Simulation summary

Na3Y4AgSe6S2 (R-3m) | DFT-r2SCAN | volume of the unit cell (hexagonal axes): 1178 Å³ | number of atoms in the cell: 48